First-principles data

Nb9FeRu2 in C2/m, No. 12
functional: DFT-PBEsol
average distance between Ru and its 8 nearest neighbours: 2.760 Å
average distance between Fe and its 8 nearest neighbours: 2.742 Å